We ran HSE06 + SOC on LiCaSb (space group Pnma) and found that its intrinsic a-axis thermopower at 600 K is 660 μV K⁻¹, its intrinsic a-axis thermopower at 900 K is 422 μV K⁻¹, its intrinsic S_bb(600 K) is -328 μV K⁻¹ and its intrinsic S_bb(900 K) is -217 μV K⁻¹.
We ran r2SCAN on YCo₂Cu (space group R3m) (remark: metallic, and in good metals electrons carry most of the heat) and found that its K/G is 2.53, its longitudinal acoustic velocity is 4.87 km s⁻¹, its shear-wave speed c_s is 2.48 km s⁻¹, its v_m is 2.77 km s⁻¹, its T_Debye is 325 K and its minimum lattice thermal conductivity is 0.84 W/(m K).
We ran r2SCAN on Ba₃In₂Ge₂ (space group Immm) and found that its calculated E_gap is 0.00 eV.
We ran MACE-MPA-0 (machine-learned potential) on AgCuGa₄ (space group P4/mmm) and found that its formation energy from the elements is -0.05 eV/atom.
We ran r2SCAN on Ba₂Pt₃AuIn₄ (space group P4̄m2) and found that its Ba 5p electron count per atom (filled states) is 6.0, its DOS-weighted average of E − E_F over occupied Ba 5p states is -13.66 eV, its Pt 5d electron count per atom (filled states) is 9.2, its DOS-weighted average of E − E_F over occupied Pt 5d states is -2.90 eV, its Au 5d electron count per atom (filled states) is 9.7 and its DOS-weighted average of E − E_F over occupied Au 5d states is -4.86 eV.
When tetragonal CdZnTe₂(100) [zincblende (110)] on cubic InAs(110) is calculated with r²SCAN+rVV10, the work of separation W_sep is 1.07 J/m², the minimum atom–atom separation across the interface is 2.58 Å and the interface dipole is 0.05 eV.
We ran r2SCAN on Sc₄Pd₃Al (space group P4/mmm) and found that its hyperbolic spectral bandwidth Δ(ħω) is 0.00 eV and its mean interband ε″ (800–2500 nm) is 26.
We ran Meep, on r²SCAN on BaPtSb (space group P6̄m2) and found that its extinction ratio of the wire grid at 365 nm is 13.5 dB and its TM transmittance of the wire-grid polarizer at 365 nm is 71 %.
We ran HSE06 + SOC on electron carriers in In₇AlP₈ (space group F4̄3m) and found that its max. power factor/τ (T = 300 K) is 1.3 ×10¹⁰ W/(m K² s), its max. power factor/τ (T = 600 K) is 5.8 ×10¹⁰ W/(m K² s) and its max. power factor/τ (T = 900 K) is 21 ×10¹⁰ W/(m K² s).
We ran r²SCAN+U on MnAlO₃ (space group P1̄) and found that its Mn 3d electron count per atom (filled states) is 4.9, its occupied Mn 3d band centre relative to the VBM is -3.66 eV, its Al 3p electron count per atom (filled states) is 0.6, its occupied Al 3p band centre relative to the VBM is -4.78 eV, its O 2p electron count per atom (filled states) is 5.1 and its occupied O 2p band centre relative to the VBM is -3.60 eV.
We ran HSE06 on the (101) surface of yavapaiite-type BaZr(PO₄)₂ (O termination above O and 2 O, from the bulk band edges) and found that its VBM depth below vacuum is 8.60 eV.
When Li3NbS3Se (space group R3m) is calculated with PBEsol (remark: doubtful), the harmonic mean of the directional hole effective masses is 2.023 m_0.
When BaSbO₂Cl (space group Cmcm) (for T = 600 K) is calculated with r2SCAN, the lattice thermal conductivity κ_L of an individual 100 nm crystallite along the a axis is 1.4 W/(m K), the lattice thermal conductivity along the b axis within a single 100 nm grain is 0.65 W/(m K) and the c-axis lattice thermal conductivity of a single 100 nm grain is 3.3 W/(m K).
We ran r2SCAN on Tl₂PtF₆ (space group P3̄m1) and found that its bulk elastic modulus is 33 GPa.
We ran r2SCAN on Sr₃Pt₂Si₂ (space group Immm) and found that its unscreened Drude plasma energy is 3.33 eV, its lowest bare plasma energy over all polarisations is 1.50 eV, its energy of the lowest plasmon mode is 8.09 eV, its LSPR quality factor −ε′/ε″ (λ = 633 nm) is 0.56 and its solar absorptance of an opaque sample is 44 %.
When the 119Sn Mössbauer effect in ZrCuSn (space group P6₃/mmc) is calculated with r2SCAN, the Sn isomer shift relative to CaSnO₃ or SnO₂ is 1.55 mm/s, the quadrupole splitting (QS) at the Sn site is -0.70 mm/s, the tin electric field gradient (V_zz) is 8.41 ×10²¹ V/m² and the η_Q(Sn) is 0.00.
When La₂Zn₆Si₃ (space group P6̄2m) is calculated with r2SCAN, the lanthanum electric field gradient (V_zz) is -3.41 ×10²¹ V/m², the η_Q(La) is 0.00, the La quadrupolar coupling constant C_Q (absolute value) is 17.0 MHz, the highest-frequency La NQR line is 3.63 MHz, the silicon electric field gradient (V_zz) is 1.43 ×10²¹ V/m² and the η_Q(Si) is 0.20.
When Cs₂Sn(IO₃)₆ (space group R3̄) is calculated with r2SCAN, the rigidity modulus is 19 GPa and the elastic modulus is 47 GPa.
We ran r²SCAN+U on Mn₃GeO₆ (space group R3) and found that its elastic modulus c11 is 326 GPa, its elastic modulus c12 is 147 GPa, its elastic modulus c13 is 112 GPa, its elastic modulus c33 is 257 GPa, its elastic modulus c44 is 54.2 GPa and its elastic modulus c14 is 11.7 GPa.
We ran PBEsol on Hg₄ZnSe₂Te₃ (space group R3m) (-1% equibiaxial strain in (112̄0)) and found that its strain energy is 1.220 meV atom⁻¹ and its mean in-plane stress σ_∥ (positive = tensile) is -0.669 GPa.
When bcc Na(110) on hexagonal PrBr₃(101̄0) is calculated with r²SCAN+rVV10 (remark: this method failed a lab check: work of separation), the ideal work of separation is 0.271 J/m².
We ran r²SCAN+rVV10 on hexagonal MoN(112̄0) on rhombohedral La₄Ti₃O₁₂(0001) (remark: this method failed a lab check: work of separation) and found that its ideal work of separation is 2.35 J/m².
We ran r²SCAN+rVV10 on Sr4PdBi8 (space group Pmm2) and found that its Pd 4d electron count per atom (filled states) is 9.4, its DOS-weighted average of E − E_F over occupied Pd 4d states is -3.36 eV, its Bi 6s electron count per atom (filled states) is 1.9, its DOS-weighted average of E − E_F over occupied Bi 6s states is -10.96 eV, its Bi 6p electron count per atom (filled states) is 3.7 and its DOS-weighted average of E − E_F over occupied Bi 6p states is -2.52 eV.
We ran r²SCAN+U+rVV10 on Rb3VCl6 (space group C2/c) and found that its n-type DOS effective mass is 6.3 m_0, its effective DOS N_c (T = 300 K) is 4e+20 cm⁻³, its E(next same-spin CB) − E(lowest CB) is 0.00 eV, its energy offset to the CBM of the other spin channel is 1.22 eV, its hole mass is 26 m_0 and its DOS effective mass m*_DOS (holes) is 8.3 m_0.
We ran HSE06 on the cubic CdSe(110)/tetragonal InGaAs₂(100) [zincblende (110)] heterointerface, lattice match 3 (remark: this method missed its lab check) and found that its valence band offset (CdSe relative to InGaAs₂) is -1.04 eV and its conduction band offset (CdSe relative to InGaAs₂) is -0.24 eV.
When RbCePo₂ (space group P6₃/mmc) is calculated with r²SCAN+rVV10, the max. atomic-sphere spin moment m_s is 1.06 μB.
We ran r2SCAN on the (100) surface of In₂Sn₅ (space group Immm) (8.4 Å slab) and found that its DOS within ~0.2 eV of E_F is 0.430 states/eV per atom.
When Cu₂MgSiS₄ (space group Pmn2₁) is calculated with r2SCAN, the orientation-averaged linear expansion coefficient α(300 K) is 9.6 ppm/°C, the mean coefficient of linear thermal expansion from 300 to 1000 K is 10.7 ppm/°C, the α_L (full QHA, 300 K) is 10.0 ppm/°C, the mean Gruneisen coefficient γ(300 K) is 1.16, the (∂P/∂T)_V at room temperature is 2.2 MPa/K and the zero-point lattice expansion ΔV/V is 0.65 % of volume.
When N migration by the interstitial mechanism in Ge (diamond-cubic, charge +1) is calculated with RPA+ on HSE06's orbitals (remark: The final single points moved r2SCAN's barrier by -0.13 eV, so it depends on the k-points, or on which electronic state a run finds; HSE06's gap at that k-point is only 0.40 eV in one structure, and the RPA is unsure at small gaps; The program warned of gap_may_close), the three-dimensional diffusion barrier is 0.75 eV.
When ZrTa₂B₆ (space group P6/mmm) is calculated with r2SCAN, the rigidity modulus is 230 GPa and the elastic modulus is 546 GPa.
When amorphous Sc29Ti27Zr25La19 oxide is calculated with r²SCAN+rVV10 (remark: a learned potential made the glass), the κ_min (Cahill-Pohl, 300 K) is 1.0 W/(m K), the high-T Cahill-Watson-Pohl minimum thermal conductivity is 1.2 W/(m K), the longitudinal acoustic velocity is 5.81 km s⁻¹ and the transverse sound velocity is 2.95 km s⁻¹.
When LaMg₅Ga₂ (space group Immm) is calculated with r2SCAN, the bulk elastic modulus is 50 GPa.